Al1 N2 Sc1 (No. 160), +2% (0001) biaxial strain by r2SCAN => strain component in the direction normal to (0001) -1.129 %
KCaBiI6 (P312), +1.6% biaxial strain in the (0001) plane by r2SCAN => strain component in the direction normal to (0001) -1.919 %
Sr2CaO3 (P-3m1), -0.5% biaxial strain in the (0001) plane by r2SCAN => strain component in the direction normal to (0001) 0.319 %